First-principles data

compound & space group & case & method & result \\
\hline
GaP/Al$_{0.5625}$Ga$_{0.4375}$As$_{0.3125}$P$_{0.6875}$ heterostructure on a (001) GaAs$_{0.1875}$P$_{0.8125}$ substrate & - & - & HSE06 + SOC & CBO (Al$_{0.5625}$Ga$_{0.4375}$As$_{0.3125}$P$_{0.6875}$ relative to GaP) -0.218 eV; VBO (GaP relative to Al$_{0.5625}$Ga$_{0.4375}$As$_{0.3125}$P$_{0.6875}$) 0.125 eV; calculated E$_{g}$(GaP) 2.112 eV; calculated E$_{g}$(Al$_{0.5625}$Ga$_{0.4375}$As$_{0.3125}$P$_{0.6875}$) 2.020 eV \\
Sr$_{4}$Mn$_{3}$O$_{10}$ & Cmce & (100) surface, top layer half a layer of O, then 2 O and Sr$_{4}$Mn$_{3}$O$_{4}$, from the bulk band edges & HSE & surface IP 7.14 eV \\
YSc$_{2}$Pd$_{2}$ & P4/mbm & - & r²SCAN & ε′(633 nm) -3.8; ε″(633 nm) 13 \\
Ag$_{2}$SbTeS$_{4}$ & C2/c & - & r²SCAN & first-neighbor distance r(Ag–S) 2.53 Å; first-neighbor distance r(Te–S) 2.66 Å; first-neighbor distance r(Sb–S) 2.78 Å \\
Rb2LiPbI5 & Cmc21 & - & r2SCAN+rVV10 & mean Rb Bader volume 29.5 Å3; mean Li Bader volume 4.2 Å3; mean Pb Bader volume 27.1 Å3; mean I Bader volume 55.1 Å3 \\
P6$_{3}$/mmc Mg (0001) with an I4/mmm TiAl$_{3}$ (101) overlayer, coincidence cell 3 & - & - & r2SCAN+rVV10 & work of separation (WoS) 1.97 J/m^2; shortest interatomic distance across the interface 2.68 Å; work function difference (TiAl$_{3}$ minus Mg) 0.578 eV \\
LiTi$_{3}$S$_{6}$ & P-3m1 & - & r2SCAN+rVV10 & bulk modulus B$_{0}$ 50 GPa \\
In$_{2}$B$_{2}$AsP$_{3}$ & P3m1 & - & HSE & minimum optical phonon frequency ω$_{min}$ at the Γ point (imaginary modes negative) -29.98 cm^-1 \\
RbNpO$_{2}$(CO$_{3}$) & Pmn2$_{1}$ & - & r²SCAN & hole effective mass along b 6.9 m0; m*$_{h}$,a 9.9 m0 \\
Hf$_{3}$Zr$_{3}$FeAl$_{2}$ & P-62m & - & r2SCAN + SOC & m$_{orb}$(Hf) for M ∥ b -0.002 μ_B; m$_{orb}$(Fe) for M ∥ b 0.035 μ_B \\
HgIr(PO$_{4}$)$_{2}$ & C2/m & - & r²SCAN & net magnetic moment μ 0.08 Bohr magnetons per atom \\
Pd$_{2}$AuGa & Fmmm & - & r²SCAN & avg. Im ε$_{inter}$ for λ from 800 to 2500 nm 52 \\